Computed values

DFT (r2SCAN) predicts that monoclinic Ba2Si3O8 (P21) (at 600 kelvin) has a κL of 1.2 W/m·K, a phonon thermal conductivity of the isotopically pure crystal of 1.2 W/m·K, a lattice contribution to the thermal conductivity with 100 nm grains of 1.1 W/m·K, a phonon thermal diffusivity of 0.50 mm²/s, a heat capacity at constant volume (Cv) of 2.31 MJ/(m³ K) and an anharmonic phonon linewidth as a percentage of phonon frequency (weighted by heat capacity) of 6.4. hybrid DFT (HSE06) gives γ-Ge3N4(1 0 0) (Fd-3m) (terminated by half a plane of Ge over Ge2N4, from the bulk band edges) a surface electron affinity (EA) of 3.45 eV. DFT (r2SCAN) gives AuIn5S4Se4 (P-42m) a conduction-band effective mass of 0.14 mₑ. DFT (r2SCAN) predicts that Ag2Zn3F8 (C2/m) has an rms displacement of Ag along the a axis at 298 K of 0.139 Å, a u_rms(Ag) along b at 298 K of 0.170 Å, a 298 K rms displacement ⟨u_c²⟩^(1/2) of silver atoms of 0.173 Å, an rms displacement of Zn along the a axis at 298 K of 0.162 Å, a u_rms(Zn) along b at 298 K of 0.121 Å and a 298 K rms displacement ⟨u_c²⟩^(1/2) of zinc atoms of 0.120 Å. hybrid DFT (HSE06) gives monoclinic NaSr2AlAs3 (C2/m) a calculated band gap of 0.62 eV. hybrid DFT (HSE06) gives tetragonal Rb2SrTa2O7 (I4/mmm) a calculated Eg^dir of 4.15 eV and a calculated band gap in the presence of spin-orbit coupling of 3.60 eV. DFT (r2SCAN) gives Ti3InC2 MAX phase a reflectance at 450 nm of 52 %, a reflectance at 550 nm of 47 %, a reflectance at 633 nm of 51 % and a reflectance at 650 nm of 50 %. DFT (r2SCAN) predicts that tetragonal SrPtGaAl2 (I4mm) has a plasma frequency ωp of 5.31 eV, a vF,rms of 7.70 ×10⁵ m/s, a resistivity–mean free path product (ρλ) of 14.1 ×10⁻¹⁶ Ω m², a plasma frequency along the direction where it is lowest of 5.29 eV, a maximum plasma frequency of 5.32 eV and a best-axis ρλ of 13.4 ×10⁻¹⁶ Ω m². TM predicts that orthorhombic FePt2Ni3 (Pmmm) (4 GPa) has an electronic density of states near the Fermi level (within about 0.2 eV) of 0.980 states/eV per atom, a spin polarisation near the Fermi level of -52.50 % and a maximum site-projected spin moment of 2.920 μB. r2SCAN+D3(BJ)-ATM gives tetragonal LaHfRh2 (P4/mmm) an electronic density of states near the Fermi level (within about 0.4 eV) of 0.751 states/eV per atom. r2SCAN+rVV10 predicts that monoclinic MoBi2S (C2/m) has a N(EF) including spin-orbit coupling of 0.30 per eV per atom. hybrid DFT (HSE06) predicts that the Si_{Hf}–Al_{Zr} pair in HfZrO4 (Pc) (ordered alloy) (remark: the host may rearrange around Al_Zr–Si_Hf(+2); the host may rearrange around Al_Zr(+1)) has a complex binding energy (Fermi level at the host's own trapped hole's level, > 0 is attractive) of 0.77 eV.